TaNb3S8 [P-6m2] by optB88-vdW -> cell volume V 240.0 Å³, number of atoms in the cell 12, volume per atom 20.00 Å³
zinc-blende SiGe [F-43m] by DFT-PBE -> cell volume V (8 atoms) 176.1 Å³
hexagonal nickel monoselenide [P6_3/mmc, #194] by DFT (LDA) -> unit-cell volume 57.24 Å³, number of formula units Z 2
ScInN2 [R-3m] by optB88-vdW -> unit-cell volume (hexagonal axes) 295.4 Å³, number of formula units Z 6, volume per atom 12.31 Å³
trigonal Mg2STe [P3m1, #156] by DFT-r2SCAN -> unit-cell volume 110.9 Å³, number of formula units Z 1
trigonal WSn4S8Se2 [P3m1, #156] by rev-vdW-DF2 -> unit cell volume 338.1 Å³, number of formula units Z 1
cubic Ca2HgAl [Fm-3m, #225] by DFT-r2SCAN -> unit cell volume (16 atoms) 421.0 Å³
rhombohedral Au5In [R32, #155] by DFT-HSE06 -> unit cell volume (hexagonal axes, Z = 3) 326.0 Å³
beta-titanium by DFT-HSE06 -> unit cell volume (2 atoms) 34.11 Å³
GeSi2N4 [P21/m] by PET-OMat-S (machine-learned potential) -> volume of the unit cell (Z = 2) 158.0 Å³, volume per atom 11.28 Å³
rhombohedral BaAg2PbS3 [R3m, #160] by DFT-HSE06 -> volume of the conventional unit cell (hexagonal axes, Z = 3) 527.1 Å³, volume per atom 25.10 Å³
monoclinic K3Ca2Y3Se8 [Pm, #6] by r²SCAN+rVV10 -> unit cell volume (Z = 1) 446.4 Å³
wurtzite beryllium selenide [P6_3mc, #186] by GFN1-xTB (tight binding) -> unit cell volume (4 atoms) 68.16 Å³, volume per atom 17.04 Å³
trigonal TiCrN2 [P-3m1, #164] by PET-OMat-S (machine-learned potential) -> unit cell volume 110.5 Å³, number of atoms in the cell 12, volume per atom 9.207 Å³
monoclinic Sr6AsN [C2/m, #12] by CHGNet 0.3.0 (machine-learned potential) -> unit-cell volume (Z = 2) 650.9 Å³, volume per atom 40.68 Å³
hexagonal GeMgSeTe [P-6m2, #187] by rev-vdW-DF2 -> unit cell volume 272.7 Å³, number of atoms in the cell 8
D019 trititanium aluminide by DFT-PBEsol -> cell volume (8 atoms) 129.1 Å³
monoclinic In4SSeTe4 [Cm, #8] by r²SCAN+D3(BJ) -> cell volume V 585.9 Å³, number of formula units Z 2, volume per atom 29.29 Å³
monoclinic ScGa2AlN4 [Pm, #6] by rSCAN -> unit cell volume 94.82 Å³, number of atoms in the cell 8, volume per atom 11.85 Å³
In3Se4 [C2/m] by DFT-r2SCAN -> cell volume 775.6 Å³, number of formula units Z 4
Ti6MoIr [Pmmn] by DFT-r2SCAN -> unit cell volume 258.6 Å³, number of atoms in the cell 16
orthorhombic Hf2RePt [Cmmm, #65] by DFT-HSE06 -> volume of the unit cell 142.1 Å³, number of formula units Z 2
rhombohedral Nd2Li3Ag [R-3m, #166] by PET-OMat-S (machine-learned potential) -> unit cell volume (hexagonal axes, Z = 3) 416.7 Å³, volume per atom 23.15 Å³
indium mononitride by DFT (LDA) -> unit cell volume (Z = 2) 61.26 Å³